Calculated properties

Formula; Symmetry; Case; Theory; Remark; Result
Ba2NdAlO5; No. 4; -; r2SCAN; signs depend on the cell's orientation; "Pockels coefficient (r22) 5.73 pm/V; Pockels coefficient (r61) -1.75 pm/V; Pockels coefficient (r12) -1.68 pm/V; Pockels coefficient (r43) -1.35 pm/V; Pockels coefficient (r32) -1.20 pm/V; Pockels coefficient (r52) -0.99 pm/V"
RbMgPdCl6; No. 5; -; r²SCAN+rVV10; -; "effective density of valence states at 300 K 4.6e+20 per cm³; distance to the next valence band of its spin 0.99 eV; distance to the valence top of the other spin 0.97 eV"
amorphous scandium-oxygen (40 at.% Sc and 60 at.% O); -; holes trapped by the film itself, site-to-site average; r2SCAN; "the same calculation in HSE06 failed its lab check; a learned potential made the glass"; "transition level above valence band (+2/+1) 0.79 eV; transition level above valence band (+1/0) 0.24 eV; transition level above valence band (+2/0) 0.51 eV"
CaV2O5; No. 11; hydrogen substituting for oxygen (H(O)) (next to 3 V), on 1 of 20 sublattice sites; vdW-DF2; -; "net spin moment of the cell 0.998 μB; largest spin moment on one atom 1.245 μB"
Sc2Rh2Ga3; C2/m; -; r2SCAN; -; formation energy -0.8 eV/atom
Co4RuSi5; No. 83; -; PBEsol; -; volume 11 Å³/atom
Rb2NaPbF6; No. 87; -; r2SCAN; -; "energy above hull 41 meV/atom; cohesive energy 3.77 eV/atom; density 4.83 g/cm³; formation energy with spin-orbit coupling -2.671 eV/atom"
Ni8Sb(001) surface; No. 139; d_slab = 3.6 Å; r²SCAN+rVV10; -; net magnetic moment 0.5 μB/atom
Zn11GaSn; No. 12; -; r2SCAN; -; "unscreened plasma energy of free electrons 6.95 eV; least unscreened plasma energy over polarisations 6.45 eV; lowest plasmon 12.85 eV; plasmonic quality −ε1/ε2 at 633 nm 1.8; sunlight absorbed by an opaque piece 13 %; daylight through a 10 nm film 10 %"
Ga6Al; No. 125; -; r2SCAN; -; volume 19 Å³/atom
Y5CoTe2; No. 62; -; r²SCAN+rVV10; -; sizes of spin moments (with spin-orbit coupling, Co) 1.13 μB
ScHfRuCo; F-43m; (110) surface, 6.7 Å film; HSE06; -; calculated band gap 0.0 eV
LaPO4; No. 63; -; r2SCAN; -; "rms displacement at 298 K (La, a) 0.085 Å; rms displacement at 298 K (La, b) 0.067 Å; rms displacement at 298 K (La, c) 0.072 Å; rms displacement at 298 K (P, a) 0.080 Å; rms displacement at 298 K (P, b) 0.066 Å; rms displacement at 298 K (P, c) 0.075 Å"
ordered Ga0.5Al0.5Sb; No. 115; temperature: 300, grain: 20; r2SCAN; -; "lattice thermal conductivity in its best direction at 300 K by the Boltzmann equation in r2SCAN 45.27 W/(m K); mean lattice thermal conductivity with one isotope of each element at 300 K by the Boltzmann equation in r2SCAN 44.64 W/(m K); share of the heat-carrying phonons' scattering that is by four-phonon collisions at 300 K by the Boltzmann equation in r2SCAN 18.5 %; free path beyond which half of the heat is carried at 300 K by the Boltzmann equation in r2SCAN 1151.8 nm; lattice thermal conductivity along a at 300 K by the Boltzmann equation in r2SCAN 45.27 W/(m K); lattice thermal conductivity along b at 300 K by the Boltzmann equation in r2SCAN 45.27 W/(m K)"
Ca3WN3; No. 176; -; r2SCAN; -; "states at Fermi level with spin-orbit coupling 0.28 per eV per atom; cohesive energy with spin-orbit coupling 5.06 eV/atom"
NbV2In; No. 123; -; r2SCAN; -; "log moment slope with log volume 1.66; hydrostatic bulk modulus 113 GPa"
CaY3Ir; No. 11; -; r2SCAN; -; "nearest neighbours (Y–Ir) 2.85 Å; nearest neighbours (Ca–Y) 3.63 Å"
NiInAlO4; No. 17; -; r²SCAN+U; -; volume 11 Å³/atom
Sr2Ni4ZnSb3; No. 115; -; r2SCAN; -; "mean Bader charge (Sr) 1.37 e; mean Bader charge (Ni) -0.38 e; mean Bader charge (Zn) 0.08 e; mean Bader charge (Sb) -0.44 e"
C10H13BrN2O4; P21; -; r²SCAN+rVV10; -; "energy above hull 299 meV/atom; cohesive energy 4.61 eV/atom; density 1.69 g/cm³"
Li2BaSiS4; No. 121; -; PBEsol; -; bulk modulus 45 GPa
Ca2Ni12P7; No. 174; magnesium substituting for calcium (Mg(Ca)) (15-fold site), on 1 of 4 sublattice sites; rVV10; -; density of states within about 0.4 eV of the Fermi level 0.547 states/eV per atom
MnSi on AlGaN2(000-1); -; -; r²SCAN with HSE06 band edges; this method failed its lab check; "electron barrier 0.89 eV; hole barrier 3.29 eV"
La6Al3Se14; No. 143; -; r²SCAN+rVV10; -; states at the Fermi level 0.33 per eV per atom
Sc5Zn2Sn; No. 140; -; r2SCAN; -; "field gradient Vzz (Zn) -4.36 ×10²¹ V/m²; field gradient's asymmetry (Zn) 0.78; quadrupole coupling size (Zn) 12.9 MHz; highest NQR line (Zn) 3.53 MHz; field gradient Vzz (Sn) -4.16 ×10²¹ V/m²; field gradient's asymmetry (Sn) 0.00"
Cd4SSeTe2; No. 115; -; Stillinger-Weber (force field); -; bulk modulus 48 GPa
RbPu2F7; No. 65; -; r²SCAN+U; -; sizes of spin moments (with spin-orbit coupling, Pu) 4.23 μB
ScGa5Al; No. 123; -; r2SCAN; -; "width of hyperbolic range 0.00 eV; mean interband ε2 from 800 to 2500 nm 59"
KNaCl2; R-3m; -; r²SCAN+rVV10; -; "field gradient Vzz (K) -1.11 ×10²¹ V/m²; field gradient's asymmetry (K) 0.00; quadrupole coupling size (K) 1.61 MHz; highest NQR line (K) 0.806 MHz; field gradient Vzz (Na) 0.26 ×10²¹ V/m²; field gradient's asymmetry (Na) 0.00"
MoAs2S; No. 12; -; r2SCAN; -; "field gradient Vzz (Mo) 2.81 ×10²¹ V/m²; field gradient's asymmetry (Mo) 0.95; quadrupole coupling size (Mo) 1.49 MHz; highest NQR line (Mo) 0.398 MHz; field gradient Vzz (S) -4.37 ×10²¹ V/m²; field gradient's asymmetry (S) 0.11"
Bi2O2Se; No. 15; vacancy on the selenium sublattice (V(Se)); r²SCAN+rVV10 with HSE06 band edges; "further charges may be stable; From another starting structure this defect rearranged the whole cell, so a lower form exists, its energies are upper limits, and its levels may be wrong"; "transition level above valence band (+2/+1) 1.60 eV; transition level below conduction band (+2/+1) 0.01 eV; transition level above valence band (+1/0) 1.61 eV; transition level below conduction band (+1/0) 0.00 eV"
KTl4Np3O12; No. 229; -; r2SCAN; -; sizes of spin moments (with spin-orbit coupling, Np) 0.55 μB